DFT results

r2SCAN+rVV10 gives Rb2Te3 (space group Immm, No. 71) a volume of the unit cell (10 atoms) of 390.5 Å³.
DFT-r2SCAN gives Sr2In2Se5 (space group Ima2) a conventional cell volume of 1075 Å³, a number of atoms in the cell of 36 and a volume per atom of 29.85 Å³.
PET-MAD-S 1.6+D3(BJ) (machine-learned potential) predicts that GaAl4As4Sb (space group I-4m2, No. 119) has a unit cell volume of 475.7 Å³ and a number of formula units Z of 2.
r2SCAN+rVV10 gives CaScPd2 (space group Fm-3m) a cell volume V of 305.3 Å³ and a number of atoms in the cell of 16.
DFT-r2SCAN predicts that Ni11Ir24In (space group Pmmm, No. 47) has a cell volume (Z = 1) of 478.4 Å³.
DFT-r2SCAN gives PdCuIn4 (space group I422, No. 97) a unit cell volume (12 atoms) of 238.7 Å³.
r2SCAN+rVV10 predicts that MgSe2 (space group C2/m, No. 12) has a volume of the conventional unit cell (Z = 2) of 145.8 Å³.
DFT-r2SCAN gives Y2ScHf2Ge4 (space group P21/c, No. 14) a unit cell volume of 371.9 Å³, a number of atoms in the cell of 18 and a volume per atom of 20.66 Å³.
DFT-r2SCAN predicts that ScAl2N3 (space group P63mc) has a volume of the conventional unit cell (12 atoms) of 140.2 Å³.
DFT-r2SCAN predicts that Mn3GaAl2 (space group Cmmm) has a unit-cell volume of 167.4 Å³, a number of formula units Z of 2 and a volume per atom of 13.95 Å³.
DFT-PBEsol predicts that MgTi2Co3 (space group P4/mmm, No. 123) has a unit cell volume (Z = 1) of 77.26 Å³.
r2SCAN+rVV10 predicts that Sr2YZrAs4 (space group P2/m, No. 10) has a cell volume V (8 atoms) of 208.6 Å³ and a volume per atom of 26.08 Å³.
DFT-r2SCAN gives Mg6SeS5 (space group C2/m, No. 12) a unit-cell volume of 434.2 Å³ and a number of atoms in the cell of 24.
r2SCAN+D3(BJ)-ATM gives HfSiO4 (hafnium silicate) (space group P4/nbm, No. 125) a unit cell volume (Z = 2) of 114.8 Å³ and a volume per atom of 9.563 Å³.
rVV10 predicts that Cs2AgSbCl6 double perovskite (space group Fm-3m) has a volume of the unit cell of 1234 Å³ and a number of atoms in the cell of 40.
r2SCAN+rVV10 predicts that Ag2BeGeS4 (space group I-4) has a cell volume (16 atoms) of 311.8 Å³.
MACE-MPA-0 (machine-learned potential) gives In2S3 (indium sulfide) (space group Pbcn, No. 60) a unit cell volume of 441.4 Å³ and a number of atoms in the cell of 20.
HISS predicts that GeSi2 (space group P3m1, No. 156) has a volume of the unit cell of 248.1 Å³ and a number of formula units Z of 4.
PET-MAD-S 1.6 (machine-learned potential) gives Si7C3Ge4 (space group R3m, No. 160) a volume of the unit cell (hexagonal axes, 42 atoms) of 677.9 Å³.
DFT-r2SCAN predicts that Cu6SnMoS8 (space group F-43m) has a unit cell volume (64 atoms) of 1257 Å³.
r2SCAN+U gives LiV2F6 (space group P42/mnm, No. 136) a volume of the conventional unit cell of 202.0 Å³, a number of formula units Z of 2 and a volume per atom of 11.22 Å³.
DFT-r2SCAN predicts that LiCu2PS4 (space group Pc, No. 7) has a unit cell volume of 283.8 Å³ and a number of formula units Z of 2.
DFT-r2SCAN predicts that Cu5Al (space group C2/m, No. 12) has a unit cell volume (12 atoms) of 142.1 Å³ and a volume per atom of 11.84 Å³.
DFT-r2SCAN gives Sr3MoO6 (space group R-3) a unit cell volume (hexagonal axes, 30 atoms) of 445.8 Å³.
DFT-PBEsol gives PbHgSSe (space group P2/m, No. 10) a volume of the unit cell (8 atoms) of 194.1 Å³ and a volume per atom of 24.27 Å³.
DFT-PBE gives ReCoB (space group Pnma, No. 62) a cell volume V (12 atoms) of 119.9 Å³.
r2SCAN+D3(BJ) gives ZnBi2Se4 (space group R3m, No. 160) a cell volume V (hexagonal axes) of 609.7 Å³ and a number of formula units Z of 3.
DFT-r2SCAN gives Mg4NiPtS8 (space group C2/m, No. 12) a unit cell volume (Z = 2) of 542.2 Å³.
DFT-r2SCAN gives ordered Ge0.125Si0.875 (space group Pmm2, No. 25) a unit cell volume of 163.2 Å³, a number of atoms in the cell of 8 and a volume per atom of 20.40 Å³.
DFT-r2SCAN predicts that CaTiSiO5 (calcium titanium silicate) (space group Cmme, No. 67) has a unit-cell volume of 427.2 Å³, a number of formula units Z of 4 and a volume per atom of 13.35 Å³.
DFT-r2SCAN gives InAl2P2As (space group I-4m2, No. 119) a unit-cell volume of 275.3 Å³ and a number of atoms in the cell of 12.
DFT-r2SCAN predicts that BaZnS2O8 (space group P-3) has a unit cell volume of 159.3 Å³ and a number of formula units Z of 1.